compound, space group, theory, hole-band spin splitting [meV], valence-band spin-splitting coefficient α [eV Å], spin-splitting energy ΔE (CB) [meV], spin-splitting parameter α of the conduction band [eV Å]
Pb(HF)2(AsF6)2, P-1, r2SCAN + spin-orbit coupling, 0.00, 0.00, 0.00, 0.00
C22H30NiS4, P-1, r2SCAN + spin-orbit coupling, 0.00, 0.00, 0.00, 0.00
Cd(NH3)2Cl2, C2/m, r2SCAN + spin-orbit coupling, 0.00, 0.00, 0.00, 0.00
InAsO4, Pnma, r2SCAN + spin-orbit coupling, 0.00, 0.00, 0.00, 0.00
Na2LiBi, P63/mmc, r2SCAN + spin-orbit coupling, 0.00, 0.00, 0.00, 0.00
TlBaVO4, Pnma, r2SCAN + spin-orbit coupling, 0.00, 0.00, 0.00, 0.00
CaSi(PO4)2, P-3, r2SCAN + spin-orbit coupling, 0.00, 0.00, 0.00, 0.00
K2SnI2Br2, C2/m, r2SCAN + spin-orbit coupling, 0.00, 0.00, 0.00, 0.00